BaPb3Dy2Ta2O12 in P2_1, monoclinic, temperature: 300, mass of: Ba, mass: 87.6; Boltzmann equation in r2SCAN, with Ba's mass set to 87.6; mean lattice thermal conductivity at 300 K by the Boltzmann equation in r2SCAN, with one element's mass changed: 1.06 W/(m K); lattice thermal conductivity in its best direction at 300 K by the Boltzmann equation in r2SCAN, with one element's mass changed: 1.18 W/(m K); lattice thermal conductivity in its worst direction at 300 K by the Boltzmann equation in r2SCAN, with one element's mass changed: 0.97 W/(m K); ratio of the best direction's lattice thermal conductivity to the worst's at 300 K by the Boltzmann equation in r2SCAN, with one element's mass changed: 1.22; mean lattice thermal conductivity with one isotope of each element at 300 K by the Boltzmann equation in r2SCAN, with one element's mass changed: 1.07 W/(m K); mean width of the phonons, as a share of their frequency, at 300 K by the Boltzmann equation in r2SCAN, with one element's mass changed: 5.18 %